Ga3O2N (space group Pmma) by DFT-r2SCAN -> magnetic moment per formula unit 0.00 μB